DFT results

[DFT-HSE06] tetragonal ruthenium tetraboride [P4₂/nmc, no. 137]: net moment = 0.00 μB/formula unit
[DFT-r2SCAN] orthorhombic AgCs₃Se₂ [Ibam, no. 72]: total magnetic moment = 0.00 μB/formula unit
[DFT-r2SCAN] cubic Ru₂TlO₆ [Fd3̄m, no. 227]: magnetic moment per formula unit = 0.00 μB
[r2SCAN+rVV10] trigonal Cu₂GdBSe₄ [P3₁21, no. 152] (remark: the magnetic order is undecided): net moment = 0.00 μB/formula unit
[RPBE] CaCu5-type LaCo5 [P6/mmm]: magnetic moment per formula unit = 7.17 μB
[DFT-r2SCAN] monoclinic ReK₂O₄ [C2/m, no. 12]: total spin moment = 0.00 μB/formula unit
[DFT-r2SCAN] trigonal Co₃Cu₂O₅ [P3m1, no. 156]: net moment per formula unit = 0.00 μB
[DFT-PBEsol] LuScTi4Co6 [I4/mmm] (remark: another spin order may be lower): net magnetic moment = 0.52 μB/formula unit